First-principles data

With r2SCAN+rVV10, we obtain for Cu2HgGeTe3S (Cm) a Vzz(Cu) of -2.13 ×10²¹ V/m², a Cu quadrupolar asymmetry parameter ηQ of 0.31, a Cu quadrupolar coupling constant CQ (absolute value) of 11.3 MHz, a frequency of the uppermost Cu NQR line of 5.75 MHz and a Vzz(Ge) of 1.27 ×10²¹ V/m².
Calculations on KNa2LiFe2Ti2Si8O24 (Cc) with r2SCAN+U yield a Vzz(K) of -1.08 ×10²¹ V/m², a K quadrupolar asymmetry parameter ηQ of 0.95, a K quadrupolar coupling constant CQ (absolute value) of 1.57 MHz, a frequency of the uppermost K NQR line of 0.898 MHz, a Vzz(Li) of 0.073 ×10²¹ V/m² and a Li quadrupolar asymmetry parameter ηQ of 0.06.